DFT results

Rb$_3$YPu$_2$Se$_6$ (rubidium yttrium plutonium selenide) [C2/m, #12] by r²SCAN+rVV10 shifted to the HSE06 gap -> theoretical excess of the optical onset over the energy gap 0.21 eV, energy at which direct absorption first reaches 10 per micrometre 3.77 eV, 589 nm absorption coefficient due to k-conserving transitions 0.00 per μm, ideal PCE at 0.5 μm absorber thickness (direct transitions only) 7.5 %
C$_6$H$_8$Ag$_2$N$_4$O$_6$S [P$\bar{1}$, #2] by r²SCAN+rVV10 shifted to the HSE06 gap -> theoretical excess of the optical onset over the energy gap 0.14 eV, energy at which direct absorption first reaches 10 per micrometre 4.26 eV, 589 nm absorption coefficient due to k-conserving transitions 0.00 per μm, ideal PCE at 0.5 μm absorber thickness (direct transitions only) 6.8 %
Ba$_3$MnUS$_6$ (barium manganese uranium sulfide) [R$\bar{3}$c, #167] by r²SCAN+rVV10 shifted to the HSE06 gap -> theoretical excess of the optical onset over the energy gap 0.31 eV, energy at which direct absorption first reaches 10 per micrometre 2.61 eV, 589 nm absorption coefficient due to k-conserving transitions 0.00 per μm, ideal PCE at 0.5 μm absorber thickness (direct transitions only) 13.1 %
Cs$_2$SnSbH [P2$_1$/m, #11] by r²SCAN+rVV10 shifted to the HSE06 gap -> theoretical excess of the optical onset over the energy gap 0.43 eV, energy at which direct absorption first reaches 10 per micrometre 2.27 eV, 589 nm absorption coefficient due to k-conserving transitions 3.5 per μm, ideal PCE at 0.5 μm absorber thickness (direct transitions only) 23.4 %
Na$_2$Pu$_2$O$_7$ (sodium plutonium oxide) [C2/m, #12] by r²SCAN shifted to the HSE06 gap -> theoretical excess of the optical onset over the energy gap 0.01 eV, energy at which direct absorption first reaches 10 per micrometre 1.89 eV, 589 nm absorption coefficient due to k-conserving transitions 13 per μm, ideal PCE at 0.5 μm absorber thickness (direct transitions only) 25.2 %
C$_{28}$H$_{28}$Cu$_2$I$_2$N$_6$S$_2$ [P$\bar{1}$, #2] by r²SCAN+rVV10 shifted to the HSE06 gap -> theoretical excess of the optical onset over the energy gap 0.06 eV, energy at which direct absorption first reaches 10 per micrometre 2.97 eV, 589 nm absorption coefficient due to k-conserving transitions 0.00 per μm, ideal PCE at 0.5 μm absorber thickness (direct transitions only) 7.7 %
C$_{14}$H$_{13}$IN$_2$O$_3$ [P$\bar{1}$, #2] by r²SCAN+rVV10 shifted to the HSE06 gap -> theoretical excess of the optical onset over the energy gap 0.02 eV, energy at which direct absorption first reaches 10 per micrometre 3.18 eV, 589 nm absorption coefficient due to k-conserving transitions 0.00 per μm, ideal PCE at 0.5 μm absorber thickness (direct transitions only) 2.8 %
CuIrS$_2$ (copper iridium sulfide) [P2$_1$/m, #11] by r²SCAN shifted to the HSE06 gap -> theoretical excess of the optical onset over the energy gap 0.23 eV, energy at which direct absorption first reaches 10 per micrometre 2.35 eV, 589 nm absorption coefficient due to k-conserving transitions 0.00 per μm, ideal PCE at 0.5 μm absorber thickness (direct transitions only) 16.7 %
Ag3Br2Cl [P3m1] by r²SCAN+rVV10 shifted to the HSE06 gap -> theoretical excess of the optical onset over the energy gap 0.03 eV, energy at which direct absorption first reaches 10 per micrometre 4.51 eV, 589 nm absorption coefficient due to k-conserving transitions 0.00 per μm, ideal PCE at 0.5 μm absorber thickness (direct transitions only) 13.4 %
Ba$_2$CrPaS$_6$ (barium chromium protactinium sulfide) [P2$_1$/c, #14] by r²SCAN shifted to the HSE06 gap -> theoretical excess of the optical onset over the energy gap 0.09 eV, energy at which direct absorption first reaches 10 per micrometre 2.46 eV, 589 nm absorption coefficient due to k-conserving transitions 0.00 per μm, ideal PCE at 0.5 μm absorber thickness (direct transitions only) 16.0 %
orthorhombic Ca2Si [Pnma] by r²SCAN shifted to the HSE06 gap -> theoretical excess of the optical onset over the energy gap 0.41 eV, energy at which direct absorption first reaches 10 per micrometre 1.73 eV, 589 nm absorption coefficient due to k-conserving transitions 49 per μm, ideal PCE at 0.5 μm absorber thickness (direct transitions only) 16.9 %
MnBi₂CeO₆ [#146] by r²SCAN+U shifted to the HSE06 gap -> theoretical excess of the optical onset over the energy gap 0.16 eV, energy at which direct absorption first reaches 10 per micrometre 3.05 eV, 589 nm absorption coefficient due to k-conserving transitions 0.00 per μm, ideal PCE at 0.5 μm absorber thickness (direct transitions only) 8.5 %
Tl2H2Se [C2/m] by r²SCAN+rVV10 shifted to the HSE06 gap -> theoretical excess of the optical onset over the energy gap 0.70 eV, energy at which direct absorption first reaches 10 per micrometre 3.01 eV, 589 nm absorption coefficient due to k-conserving transitions 3.4 per μm, ideal PCE at 0.5 μm absorber thickness (direct transitions only) 13.3 %
ZnRuCl6 [C2/m] by r²SCAN+rVV10 shifted to the HSE06 gap -> theoretical excess of the optical onset over the energy gap 0.14 eV, energy at which direct absorption first reaches 10 per micrometre 2.66 eV, 589 nm absorption coefficient due to k-conserving transitions 0.00 per μm, ideal PCE at 0.5 μm absorber thickness (direct transitions only) 14.6 %
C16H20MnN8O6 [P-1] by r²SCAN+rVV10 shifted to the HSE06 gap -> theoretical excess of the optical onset over the energy gap 0.05 eV, 589 nm absorption coefficient due to k-conserving transitions 7.5 per μm, ideal PCE at 0.5 μm absorber thickness (direct transitions only) 19.3 %
MnSbS$_2$Cl [Pnma, #62] by r²SCAN+rVV10 shifted to the HSE06 gap -> theoretical excess of the optical onset over the energy gap 0.29 eV, energy at which direct absorption first reaches 10 per micrometre 3.07 eV, 589 nm absorption coefficient due to k-conserving transitions 0.00 per μm, ideal PCE at 0.5 μm absorber thickness (direct transitions only) 6.4 %